compound  symmetry  method  magnetic moment [Bohr magnetons per atom]
KNiF$_4$  #148  r2SCAN+U  0.17
Li3TlP2  I-42d  r2SCAN meta-GGA  0.00
MgPdF$_6$  #148  r2SCAN meta-GGA  0.00
Mn$_2$Cu$_3$Si  #194  r2SCAN meta-GGA  0.00
BaInIO$_6$  #149  DFT (PBE)  0.00
Zr(CN2)2  Pbcn  r2SCAN+D4  0.00
MoPo$_2$Te$_2$  #187  r2SCAN+rVV10  0.00
RbCdBr$_3$  #194  HSE06 hybrid DFT  0.00
LaAg$_3$O$_6$  #12  r2SCAN+rVV10  0.00
K5TlS3  Imm2  r2SCAN+rVV10  0.00
Mg$_2$Be$_3$F$_{10}$  #25  DFT (PBE)  0.00
ThCo  Cmcm  DFT (PBE)  0.00
FeTi$_2$O$_4$  #15  r2SCAN+U  0.29
LiVMo$_3$O$_{12}$  #146  r2SCAN+rVV10  0.00
BaSnS$_2$  #9  r2SCAN+rVV10  0.00
BiZr$_2$F$_{11}$  #72  r2SCAN meta-GGA  0.00
NaCaSb  #62  r2SCAN meta-GGA  0.00
Sc$_2$Mo$_2$AlC$_3$  #194  r2SCAN meta-GGA  0.01
PbThF$_6$  #187  r2SCAN+rVV10  0.00
RhSn$_4$  #51  r2SCAN meta-GGA  0.00
BaZnGe  #129  r2SCAN meta-GGA  0.00
Na$_4$Te$_2$(CO$_3$)  #187  r2SCAN meta-GGA  0.00
Na$_2$BaCe$_2$As$_4$  #166  r2SCAN+rVV10  0.00
Na$_2$Fe$_3$Ni$_9$As$_7$  #174  r2SCAN meta-GGA  0.00